DFT results

[r²SCAN] tetragonal CrRu₄Ga₃ [I4/mmm]: Vzz at the Cr nucleus = -0.75 ×10²¹ V/m², asymmetry parameter η of the Cr EFG tensor = 0.00, magnitude of the Cr quadrupole coupling constant = 2.71 MHz, highest-frequency Cr NQR line = 1.35 MHz, Vzz at the Ru nucleus = -0.88 ×10²¹ V/m², asymmetry parameter η of the Ru EFG tensor = 0.01
[r²SCAN] D022 Mn₃Ge: Vzz at the Ge nucleus = -1.45 ×10²¹ V/m², asymmetry parameter η of the Ge EFG tensor = 0.00, magnitude of the Ge quadrupole coupling constant = 6.89 MHz, highest-frequency Ge NQR line = 1.15 MHz
[r²SCAN] rhombohedral barium hexafluorozirconate [R3̄]: Vzz at the Ba nucleus = 8.29 ×10²¹ V/m², asymmetry parameter η of the Ba EFG tensor = 0.00, magnitude of the Ba quadrupole coupling constant = 47.3 MHz, highest-frequency Ba NQR line = 23.7 MHz, Vzz at the Zr nucleus = -7.38 ×10²¹ V/m², asymmetry parameter η of the Zr EFG tensor = 0.00
[r²SCAN] rhombohedral TlRu(SO₄)₂ [R3̄]: Vzz at the S nucleus = -2.77 ×10²¹ V/m², asymmetry parameter η of the S EFG tensor = 0.00, magnitude of the S quadrupole coupling constant = 4.65 MHz, highest-frequency S NQR line = 2.33 MHz
[r²SCAN] monoclinic La(SO₄)(OH) [P2₁/c]: Vzz at the La nucleus = 6.57 ×10²¹ V/m², asymmetry parameter η of the La EFG tensor = 0.92, magnitude of the La quadrupole coupling constant = 32.7 MHz, highest-frequency La NQR line = 6.37 MHz, Vzz at the H nucleus = 4.08 ×10²¹ V/m², asymmetry parameter η of the H EFG tensor = 0.02
[r²SCAN] cubic ordered In₀.₈₇₅Ga₀.₁₂₅ [Fm3̄m]: Vzz at the Ga nucleus = 0.00 ×10²¹ V/m²
[r²SCAN] SrSiF [R-3m]: Vzz at the Sr nucleus = -1.63 ×10²¹ V/m², asymmetry parameter η of the Sr EFG tensor = 0.00, magnitude of the Sr quadrupole coupling constant = 12.0 MHz, highest-frequency Sr NQR line = 2.00 MHz, Vzz at the Si nucleus = -3.99 ×10²¹ V/m², asymmetry parameter η of the Si EFG tensor = 0.00
[r²SCAN+U] Ca2WMoO6 [C2/m]: Vzz at the Ca nucleus = -2.02 ×10²¹ V/m², asymmetry parameter η of the Ca EFG tensor = 0.37, magnitude of the Ca quadrupole coupling constant = 1.99 MHz, highest-frequency Ca NQR line = 0.420 MHz, Vzz at the W nucleus = 14.0 ×10²¹ V/m², asymmetry parameter η of the W EFG tensor = 0.30
[r²SCAN+U] monoclinic MgCrF₅ [P2₁/c]: Vzz at the Mg nucleus = 2.12 ×10²¹ V/m², asymmetry parameter η of the Mg EFG tensor = 0.95, magnitude of the Mg quadrupole coupling constant = 10.2 MHz, highest-frequency Mg NQR line = 2.72 MHz, Vzz at the Cr nucleus = 4.54 ×10²¹ V/m², asymmetry parameter η of the Cr EFG tensor = 0.12
[r²SCAN] BaPdAl3 [Cmcm]: Vzz at the Ba nucleus = 3.02 ×10²¹ V/m², asymmetry parameter η of the Ba EFG tensor = 0.08, magnitude of the Ba quadrupole coupling constant = 17.2 MHz, highest-frequency Ba NQR line = 8.63 MHz, Vzz at the Pd nucleus = 5.03 ×10²¹ V/m², asymmetry parameter η of the Pd EFG tensor = 0.21
[r²SCAN] orthorhombic Sc₆Rh₅Ag [Immm]: Vzz at the Ag nucleus = -0.64 ×10²¹ V/m², asymmetry parameter η of the Ag EFG tensor = 0.32
[r²SCAN] monoclinic NiRh₂Pt₆ [C2/m]: Vzz at the Ni nucleus = -3.91 ×10²¹ V/m², asymmetry parameter η of the Ni EFG tensor = 0.98, magnitude of the Ni quadrupole coupling constant = 15.3 MHz, highest-frequency Ni NQR line = 8.80 MHz, Vzz at the Rh nucleus = -1.09 ×10²¹ V/m², asymmetry parameter η of the Rh EFG tensor = 0.15
[r²SCAN] cubic Sc₄Sb₃ [I4̄3d]: Vzz at the Sc nucleus = 0.62 ×10²¹ V/m², asymmetry parameter η of the Sc EFG tensor = 0.00, magnitude of the Sc quadrupole coupling constant = 3.31 MHz, highest-frequency Sc NQR line = 0.710 MHz, Vzz at the Sb nucleus = 4.76 ×10²¹ V/m², asymmetry parameter η of the Sb EFG tensor = 0.00
[r²SCAN] YCoAl [Pnma]: Vzz at the Y nucleus = 4.86 ×10²¹ V/m², asymmetry parameter η of the Y EFG tensor = 0.84, Vzz at the Co nucleus = -2.19 ×10²¹ V/m², asymmetry parameter η of the Co EFG tensor = 0.83, magnitude of the Co quadrupole coupling constant = 22.2 MHz, highest-frequency Co NQR line = 4.41 MHz
[r²SCAN+rVV10] orthorhombic Ba₂SiP₃ [Cmce]: Vzz at the Si nucleus = -3.97 ×10²¹ V/m², asymmetry parameter η of the Si EFG tensor = 0.88
[r²SCAN+rVV10] triclinic C₈H₁₁NO₂S [P1̄]: Vzz at the N nucleus = -10.2 ×10²¹ V/m², asymmetry parameter η of the N EFG tensor = 0.34, magnitude of the N quadrupole coupling constant = 5.06 MHz, highest-frequency N NQR line = 4.22 MHz, Vzz at the S nucleus = 3.76 ×10²¹ V/m², asymmetry parameter η of the S EFG tensor = 0.40
[r²SCAN+rVV10] monoclinic LiSn(NH₂)₃ [P2₁/c]: Vzz at the Li nucleus = 0.21 ×10²¹ V/m², asymmetry parameter η of the Li EFG tensor = 0.68, magnitude of the Li quadrupole coupling constant = 0.199 MHz, highest-frequency Li NQR line = 0.107 MHz, Vzz at the Sn nucleus = -30.0 ×10²¹ V/m², asymmetry parameter η of the Sn EFG tensor = 0.09
[r²SCAN+rVV10] TlSe-type In₀.₅Ga₀.₅Se: Vzz at the In nucleus = -3.29 ×10²¹ V/m², asymmetry parameter η of the In EFG tensor = 0.00, magnitude of the In quadrupole coupling constant = 61.3 MHz, highest-frequency In NQR line = 10.2 MHz, Vzz at the Ga nucleus = -1.31 ×10²¹ V/m², asymmetry parameter η of the Ga EFG tensor = 0.00
[r²SCAN] tetragonal Nb₅Cr₄Ru [P4/mmm]: Vzz at the Ru nucleus = -1.91 ×10²¹ V/m², asymmetry parameter η of the Ru EFG tensor = 0.00, magnitude of the Ru quadrupole coupling constant = 21.3 MHz, highest-frequency Ru NQR line = 6.39 MHz
[r²SCAN] orthorhombic Gd₂NF₃ [Ibam]: Vzz at the Gd nucleus = -19.2 ×10²¹ V/m², asymmetry parameter η of the Gd EFG tensor = 0.16, magnitude of the Gd quadrupole coupling constant = 590 MHz, highest-frequency Gd NQR line = 296 MHz, Vzz at the N nucleus = -1.57 ×10²¹ V/m², asymmetry parameter η of the N EFG tensor = 0.78
[r²SCAN] hexagonal ordered Hf₀.₇₅Zr₀.₂₅ [P6₃/mmc]: Vzz at the Hf nucleus = 9.09 ×10²¹ V/m², asymmetry parameter η of the Hf EFG tensor = 0.19, magnitude of the Hf quadrupole coupling constant = 740 MHz, highest-frequency Hf NQR line = 158 MHz, Vzz at the Zr nucleus = 4.61 ×10²¹ V/m², asymmetry parameter η of the Zr EFG tensor = 0.00
[r²SCAN] monoclinic Na₃FeS₃ [P2₁/c]: Vzz at the Fe nucleus = 3.27 ×10²¹ V/m², asymmetry parameter η of the Fe EFG tensor = 0.32
[r²SCAN] monoclinic Ce₂TiReN₆ [P2₁/c]: Vzz at the Ti nucleus = -1.48 ×10²¹ V/m², asymmetry parameter η of the Ti EFG tensor = 0.59, magnitude of the Ti quadrupole coupling constant = 8.84 MHz, highest-frequency Ti NQR line = 1.83 MHz, Vzz at the Re nucleus = -8.71 ×10²¹ V/m², asymmetry parameter η of the Re EFG tensor = 0.24
[r²SCAN+rVV10] monoclinic TlIn₂I₃ [P2₁/m]: Vzz at the Tl nucleus = 1.79 ×10²¹ V/m², asymmetry parameter η of the Tl EFG tensor = 0.23